Calculated properties

Q: What does r²SCAN+rVV10 give for AlCuS2 [P-4m2]?
A: The unit cell volume is 72.55 Å³ and the number of atoms in the cell is 4.

Task: estimate the PBEsol result for HgSeTeZn [R3m].
Answer: unit cell volume (hexagonal axes) 681.9 Å³, number of formula units Z 6 and volume per atom 28.41 Å³

Q: What does r²SCANh give for B5H2K3O10 [C2]?
A: The unit cell volume (Z = 2) is 466.4 Å³.

Task: estimate the CHGNet 0.3.0 (machine-learned potential) result for Ge9Sn [Imm2].
Answer: unit cell volume 501.0 Å³ and number of formula units Z 2

Q: What does r2SCAN give for As2K3LuO8 [P-3m1]?
A: The unit cell volume (Z = 1) is 218.0 Å³.

Q: What does r²SCAN+rVV10 give for Sc2Cu4As5 [I4/mmm]?
A: The unit cell volume (Z = 2) is 357.5 Å³.

Task: estimate the r2SCAN result for Ge3Lu8O20Pd [P1].
Answer: unit cell volume (Z = 1) 418.2 Å³ and volume per atom 13.07 Å³

Task: estimate the GFN1-xTB (tight binding) result for Hf2N7Ti5 [Immm].
Answer: unit cell volume 266.2 Å³, number of formula units Z 2 and volume per atom 9.506 Å³